SnCa4S5 in I4, free carriers (electrons) / r2SCAN with spin–orbit coupling / peak thermoelectric power factor per relaxation time at 300 K: 31 ×10¹⁰ W/(m K² s) / peak thermoelectric power factor per relaxation time at 600 K: 73 ×10¹⁰ W/(m K² s) / peak thermoelectric power factor per relaxation time at 900 K: 110 ×10¹⁰ W/(m K² s)
ZnAl2GeSb4 in P2221 / r2SCAN+rVV10 / calculated density: 4.92 g cm⁻³ / energy relative to competing phases: 19 meV/atom / cohesion energy: 3.17 eV atom⁻¹
ThAlTlS4 in P2_1/m / r2SCAN+rVV10 / electron effective mass me* along the b direction: 1.1 m_e / electron effective mass at 11° from the a axis: 1.4 m_e / me* (11° from c*): 5.6 m_e
Ru2AlGe in Fm-3m / r2SCAN / number of electrons in occupied 4p states per Ge atom: 2.6 / DOS-weighted average of E − EF over occupied Ge 4p states: -4.72 eV